DFT results

Within HSE06+SOC, the Ga0.125Al0.875N/Ga0.375Al0.625N heterojunction, coherently strained to (0001)-oriented AlN is found to have a band offset CBM(Al0.625Ga0.375N) − CBM(Al0.875Ga0.125N) of -0.386 eV, a theoretical energy gap of Ga0.125Al0.875N of 5.327 eV and a theoretical energy gap of Ga0.375Al0.625N of 4.692 eV.

Within DFT-r2SCAN, orthorhombic Ti4PdC2 in Cmcm, orthorhombic is found to have a formation energy of -0.8 eV atom⁻¹.

Within DFT-r2SCAN, cubic TiCuAgZn in F-43m, cubic is found to have an unscreened Drude ħω_p of 4.07 eV, a lowest bulk plasmon energy of 12.86 eV, a plasmonic FOM (−Re ε/Im ε) at 633 nm of 0.04, a solar energy absorption of an opaque layer of 48 %, a visible transmittance T_vis at a film thickness of 10 nm of 37 % and an average interband ε₂ between 800 and 2500 nm of 29.

Within DFT-r2SCAN, tetragonal NiAl2 in I4/mmm, tetragonal is found to have a cell volume per atom of 15 Å3/atom.

Substitutional Mg on the Sc site neighboring an O-site vacancy in C-type Sc2O3 was studied in DFT-r2SCAN, where its (+1/0) thermodynamic transition level above the valence band edge equals 3.12 eV and its (0/−1) thermodynamic transition level above the valence band edge equals 3.90 eV.

monoclinic Ni7Sn3 in C2/m, monoclinic was studied in DFT-r2SCAN, where its DOS at the Fermi level (SOC included) equals 0.52 per eV per atom.

rhombohedral Mg2Pd4CuSb in R-3m, rhombohedral was studied in DFT-r2SCAN, where its Mg–Pd nearest-neighbor distance equals 2.61 Å, its Pd–Cu nearest-neighbor distance equals 2.67 Å and its Pd–Sb nearest-neighbor distance equals 2.75 Å.

monoclinic NbAu3Ni in C2/c, monoclinic was studied in PET-OMat-S (machine-learned potential), where its minimum optical phonon frequency ω_min at the Γ point (imaginary modes negative) equals -32.35 1/cm.

Within r2SCAN with HSE06 band edges, substitutional Mn on the Al site in orthorhombic Al2O3 in Pbcn, orthorhombic (at the allowed chemical potentials that minimize its formation energy) (remark: further charges may be stable) is found to have a defect formation energy of the +2 charge state for EF at the valence band edge of -1.66 eV, a defect formation energy of the +1 charge state for EF at the valence band edge of -2.21 eV, a defect formation energy of the -1 charge state for EF at the valence band edge of 4.91 eV and a defect formation energy of the -2 charge state for EF at the valence band edge of 13.37 eV.

Within HSE06+SOC, n-type conduction in tetragonal Mg2CdZnSe4 in I-42m, tetragonal is found to have a S (900 K, doping 1e+18 cm⁻³) of -414 uV/K, a S (900 K, doping 1e+19 cm⁻³) of -224 uV/K and a S (900 K, doping 1e+20 cm⁻³) of -79 uV/K.

Within PBEsol+DMFT at 600 K with a fixed double counting, paramagnetic, pyrochlore Hg2Ru2O7 (double counting: fixed, bands: pbesol, kelvin: 600) is found to have a theoretical paramagnetic-phase band gap from dynamical mean-field theory of 0.0 eV, an effective mass enhancement from dynamical mean-field theory of 2.07, a linear specific-heat coefficient γ (DMFT, per f.u.) of 50.0 mJ/(mol K²), a max. long-lived local moment mz (DMFT, PM phase) of 1.10 Bohr magnetons and a largest single-axis instantaneous local moment from dynamical mean-field theory of 1.93 Bohr magnetons.

BaWO4(001) covered by Cu(111) was studied in r2SCAN+rVV10, where its interfacial separation equals 2.23 Å.